PBEsol run on tetragonal LiNaAsPN4 (space group I-4, no. 82) finished: cell volume V = 174.8 Å³, number of atoms in the cell = 16
PBEsol run on wurtzite BN finished: cell volume V = 23.77 Å³, number of formula units Z = 2
rVV10 run on monoclinic Ga2SeS (space group Cm, no. 8) finished: cell volume V = 577.5 Å³, number of formula units Z = 6
PBEsol run on GaB3As3Sb (space group Cm) finished: cell volume V = 266.1 Å³, number of formula units Z = 2
PBEsol run on tetragonal InRh2Hf2 (space group P4/mbm, no. 127) finished: cell volume V (Z = 2) = 180.2 Å³, volume per atom = 18.02 Å³
EAM (force field) run on orthorhombic FeNi (space group Pmma, no. 51) (remark: doubtful) finished: cell volume V = 43.08 Å³, number of formula units Z = 2
GFN1-xTB (tight binding) run on rhombohedral GeSn9 (space group R3m, no. 160) finished: cell volume V (hexagonal axes) = 994.1 Å³, number of formula units Z = 3
PET-OMat-S (machine-learned potential) run on orthorhombic MgGeP2 (space group Fdd2, no. 43) finished: cell volume V = 722.5 Å³, number of atoms in the cell = 32, volume per atom = 22.58 Å³
HSE12s run on rhombohedral Mn3CrRe2 (space group R-3m, no. 166) finished: cell volume V (hexagonal axes) = 208.0 Å³, number of formula units Z = 3
LDA run on tetragonal CdKCsSe2 (space group P-4m2, no. 115) finished: cell volume V = 164.0 Å³, number of atoms in the cell = 5, volume per atom = 32.81 Å³
PET-OMat-S (machine-learned potential) run on Ca4FeO5 (space group I4/m) finished: cell volume V (20 atoms) = 268.6 Å³, volume per atom = 13.43 Å³
revTPSS run on face-centered cubic Au finished: cell volume V (4 atoms) = 68.17 Å³, volume per atom = 17.04 Å³
r²SCAN run on rhombohedral NpTh3N6 (space group R-3, no. 148) finished: cell volume V (hexagonal axes) = 1024 Å³, number of formula units Z = 6
LAK run on trigonal CuInS2 (space group P3m1, no. 156) finished: cell volume V (Z = 1) = 80.96 Å³
HSE06+D3 run on trigonal Sr2SeBr2 (space group P-3m1, no. 164) finished: cell volume V (5 atoms) = 162.2 Å³, volume per atom = 32.45 Å³
BEEF-vdW run on orthorhombic Zn2BaAs2 finished: cell volume V (20 atoms) = 485.8 Å³, volume per atom = 24.29 Å³